First-principles data

* PbZnSeTe in R3m, 2D sheet, 4-layer stack: PBE+D3(BJ) (remark: doubtful) surface ionization potential 5.0 eV